When cesium hexachlororhenate in Fm-3m, no. 225 is calculated with HSE06, the clamped-ion dielectric permittivity ε(∞) is 3.01, the refraction index is 1.74, the optical birefringence is 0.000, the reflectance R (hν < Eg) is 0.072 and the electronic polarizability is 25.2 Å³ per formula unit.
When Er3BeCrS7 in P63, no. 173 is calculated with r2SCAN and PBEsol+U, the clamped-ion dielectric permittivity ε(∞) is 8.28, the ε_ion is 8.38, the refraction index is 2.88, the optical birefringence is 0.110, the reflectance R (hν < Eg) is 0.234 and the electronic polarizability is 39.5 Å³ per formula unit.